{"formula": "Au4AlGe", "sg": "No. 15", "xc": "r²SCAN", "ρλ along the worst axis [×10⁻¹⁶ Ω m²]": 14.2}
{"formula": "Ca6Pd5Pt", "sg": "No. 65", "xc": "r²SCAN", "ρλ along the worst axis [×10⁻¹⁶ Ω m²]": 23.0}
{"formula": "Mg4Ir2InSi", "sg": "No. 187", "xc": "r²SCAN", "ρλ along the worst axis [×10⁻¹⁶ Ω m²]": 20.8}
{"formula": "La2Rh3AuGa4", "sg": "No. 115", "xc": "r²SCAN", "ρλ along the worst axis [×10⁻¹⁶ Ω m²]": 32.1}
{"formula": "Ca2RuIr3Ga4", "sg": "No. 115", "xc": "r²SCAN", "ρλ along the worst axis [×10⁻¹⁶ Ω m²]": 55.8}
{"formula": "VCr2Ge", "sg": "No. 131", "xc": "r²SCAN", "ρλ along the worst axis [×10⁻¹⁶ Ω m²]": 18.9}
{"formula": "Nb2MnCo9", "sg": "No. 123", "xc": "r²SCAN", "ρλ along the worst axis [×10⁻¹⁶ Ω m²]": 23.3, "spin polarization of the current [%]": -1}
{"formula": "Ba8RhPt2Zn", "sg": "No. 10", "xc": "r²SCAN", "ρλ along the worst axis [×10⁻¹⁶ Ω m²]": 72.2, "spin polarization of the current [%]": 9}
{"formula": "Co2CuGe", "sg": "No. 139", "xc": "r²SCAN", "ρλ along the worst axis [×10⁻¹⁶ Ω m²]": 19.2}
{"formula": "Sc3Ru2In3", "sg": "No. 189", "xc": "r²SCAN", "ρλ along the worst axis [×10⁻¹⁶ Ω m²]": 15.1}
{"formula": "MnRu3Al2", "sg": "No. 65", "xc": "r²SCAN", "ρλ along the worst axis [×10⁻¹⁶ Ω m²]": 20.8, "spin polarization of the current [%]": -25}
{"formula": "CaAgZn11", "sg": "No. 12", "xc": "r²SCAN", "ρλ along the worst axis [×10⁻¹⁶ Ω m²]": 12.9}
{"formula": "La4PdTe3", "sg": "No. 13", "xc": "r²SCAN+rVV10", "ρλ along the worst axis [×10⁻¹⁶ Ω m²]": 57.6}
{"formula": "Sc4Au2ZnGa", "sg": "R-3m", "xc": "r²SCAN", "ρλ along the worst axis [×10⁻¹⁶ Ω m²]": 13.6}
{"formula": "SrPd2GaGe", "sg": "No. 129", "xc": "r²SCAN", "ρλ along the worst axis [×10⁻¹⁶ Ω m²]": 21.3}
{"formula": "HfTi4Fe5", "sg": "No. 123", "xc": "r²SCAN", "ρλ along the worst axis [×10⁻¹⁶ Ω m²]": 26.1}